δ-ZnAu2(CN)4 (space group C2/c) / r2SCAN / average Zn Bader charge: 1.39 e / average Au Bader charge: 0.35 e / average C Bader charge: 0.94 e / average N Bader charge: -1.46 e
monoclinic HfGe2F8 (space group C2/m, no. 12) / r²SCAN+rVV10 / average Hf Bader charge: 2.93 e / average Ge Bader charge: 1.57 e / average F Bader charge: -0.76 e
V6RuRh5 (space group P2/m) / r2SCAN / average V Bader charge: 1.05 e / average Ru Bader charge: -1.06 e / average Rh Bader charge: -1.04 e
Sn2AsSe (space group R-3m) / r²SCAN+rVV10 / average Sn Bader charge: 0.83 e / average As Bader charge: -0.83 e / average Se Bader charge: -0.83 e
CsVCl3 (space group P63/mmc) / r²SCAN+U+rVV10 / average Cs Bader charge: 0.88 e / average V Bader charge: 1.42 e / average Cl Bader charge: -0.77 e
NbW5Mo4 (space group P4/mmm) / r2SCAN / average Nb Bader charge: 0.73 e / average W Bader charge: -0.20 e / average Mo Bader charge: 0.06 e
clinopyroxene CaFeGe2O6 / r²SCAN+U / average Ca Bader charge: 1.64 e / average Fe Bader charge: 1.52 e / average Ge Bader charge: 2.44 e / average O Bader charge: -1.34 e
orthorhombic SrSn3Sb4 (space group Pnma, no. 62) / r²SCAN+rVV10 / average Sr Bader charge: 1.39 e / average Sn Bader charge: 0.30 e / average Sb Bader charge: -0.57 e
orthorhombic Rb5ThF9 (space group Cmc2_1, no. 36) / r2SCAN / average Rb Bader charge: 0.90 e / average Th Bader charge: 3.00 e / average F Bader charge: -0.83 e
trigonal TlAgSnF6 (space group P312, no. 149) / r2SCAN / average Tl Bader charge: 0.94 e / average Ag Bader charge: 0.80 e / average Sn Bader charge: 2.82 e / average F Bader charge: -0.76 e
tetragonal TlIn4Cl5 (space group I4/m, no. 87) / r²SCAN+rVV10 / average Tl Bader charge: 0.73 e / average In Bader charge: 0.78 e / average Cl Bader charge: -0.77 e
orthorhombic AgCrHfS4 (space group Imma, no. 74) / r2SCAN / average Ag Bader charge: 0.48 e / average Cr Bader charge: 1.42 e / average Hf Bader charge: 2.27 e / average S Bader charge: -1.04 e
hexagonal Ru3Ir (space group P6_3/mmc, no. 194) / r2SCAN / average Ru Bader charge: 0.14 e / average Ir Bader charge: -0.41 e
trigonal Ba3Pb2ThO9 (space group P-3m1, no. 164) / r2SCAN / average Ba Bader charge: 1.60 e / average Pb Bader charge: 2.13 e / average Th Bader charge: 2.69 e / average O Bader charge: -1.31 e
half-Heusler HoPdBi / r2SCAN / average Ho Bader charge: 1.63 e / average Pd Bader charge: -1.07 e / average Bi Bader charge: -0.57 e
orthorhombic Ta14NbIr (space group Cmmm, no. 65) / r2SCAN / average Ta Bader charge: 0.13 e / average Nb Bader charge: 0.18 e / average Ir Bader charge: -2.05 e
rhombohedral K3Na3VCl8 (space group R-3m, no. 166) / r²SCAN+U+rVV10 / average K Bader charge: 0.85 e / average Na Bader charge: 0.88 e / average V Bader charge: 1.45 e / average Cl Bader charge: -0.83 e
monoclinic PaGeO4Cl (space group C2/m, no. 12) / r2SCAN / average Pa Bader charge: 3.05 e / average Ge Bader charge: 2.53 e / average O Bader charge: -1.23 e / average Cl Bader charge: -0.64 e
rhombohedral Zr3Fe8Cu (space group R3m, no. 160) / r2SCAN / average Zr Bader charge: 1.40 e / average Fe Bader charge: -0.49 e / average Cu Bader charge: -0.32 e
cubic Ca3Ru4Ga4 (space group I-43m, no. 217) / r2SCAN / average Ca Bader charge: 1.39 e / average Ru Bader charge: -0.80 e / average Ga Bader charge: -0.24 e
tetragonal ZrCu4Al8 (space group I4/mmm, no. 139) / r2SCAN / average Zr Bader charge: 1.20 e / average Cu Bader charge: -1.71 e / average Al Bader charge: 0.71 e
orthorhombic Zr3PdPt2Zn2Al (space group Amm2, no. 38) / r2SCAN / average Zr Bader charge: 1.73 e / average Pd Bader charge: -1.83 e / average Pt Bader charge: -2.32 e / average Zn Bader charge: -0.10 e / average Al Bader charge: 1.48 e
monoclinic Ni2Pt8Cu (space group C2/m, no. 12) / r2SCAN / average Ni Bader charge: 0.52 e / average Pt Bader charge: -0.19 e / average Cu Bader charge: 0.47 e
rhombohedral Mn3Cr(PO4)6 (space group R3, no. 146) / r²SCAN+U / average Mn Bader charge: 2.17 e / average Cr Bader charge: 2.35 e / average P Bader charge: 3.90 e / average O Bader charge: -1.34 e
Ag2GaAlO4 (space group I-4) / r2SCAN / average Ag Bader charge: 0.61 e / average Ga Bader charge: 1.94 e / average Al Bader charge: 2.56 e / average O Bader charge: -1.43 e
hexagonal La2IrAl3 (space group P6_3/mmc, no. 194) / r2SCAN / average La Bader charge: 1.18 e / average Ir Bader charge: -3.80 e / average Al Bader charge: 0.48 e
Ba3AgO (space group C2/m) / r²SCAN+rVV10 / average Ba Bader charge: 1.08 e / average Ag Bader charge: -1.76 e / average O Bader charge: -1.49 e
monoclinic Na3Sr2US6 (space group C2/m, no. 12) / r²SCAN+rVV10 / average Na Bader charge: 0.86 e / average Sr Bader charge: 1.51 e / average U Bader charge: 2.20 e / average S Bader charge: -1.30 e
orthorhombic ordered ZnIn0.5Ga2.5 (space group Immm, no. 71) / r2SCAN / average Zn Bader charge: -0.08 e / average In Bader charge: 0.34 e / average Ga Bader charge: -0.03 e
orthorhombic LiTi2N3 (space group Immm, no. 71) / r2SCAN / average Li Bader charge: 0.88 e / average Ti Bader charge: 2.07 e / average N Bader charge: -1.67 e
LiBC4N4 (space group P-43m) / r2SCAN / average Li Bader charge: 0.91 e / average B Bader charge: 2.13 e / average C Bader charge: 0.60 e / average N Bader charge: -1.36 e
orthorhombic Ca6AgGa5 (space group Cmmm, no. 65) / r2SCAN / average Ca Bader charge: 1.31 e / average Ag Bader charge: -1.24 e / average Ga Bader charge: -1.32 e